First-principles data

| Formula | Symmetry | Case | Method | Remark | CBM effective mass [m₀] |
|---|---|---|---|---|---|
| BaCu₂Se₂ | I4/mmm | -1.5% biaxial strain parallel to (001), zero out-of-plane strain | GGA-PBEsol | doubtful: the gap is so narrow that the bands may be inverted | 0.11 |
| Li₃AsO₄ | Pnma | in the Li₃PO₄ lattice | DFT-LDA | - | 0.64 |
| Sr₂ZnN₂ | I4/mmm | - | TASK | - | 0.61 |
| CaNbAsSe | P6₃mc | - | r²SCAN | - | 0.92 |
| ScGaAlN₃ | I4mm | +4.5% [110]/[001] shear strain | GGA-PBEsol | doubtful | 0.24 |
| K₂PdBr₄ | P4/mmm | +3% uniaxial deformation along [001], cell otherwise fixed | GGA-PBEsol | - | 0.74 |
| TeMoO₆ | P4/mbm | at 10 GPa | GLLB-SC | doubtful | 0.31 |
| ordered Sc₀.₅Al₀.₅N | R-3m | - | GLLB-SC | - | 0.42 |
| ordered Ba₀.₂₅Ca₀.₇₅O | C2/m | - | GGA-PBEsol | doubtful | 0.53 |
| B2NP | P-4m2 | - | MS2 | - | 0.35 |
| tetragonal YPO₄ | - | - | GGA-PBEsol | - | 1.44 |
| GeAs2S | Pmn21 | - | r²SCAN+rVV10 | - | 0.28 |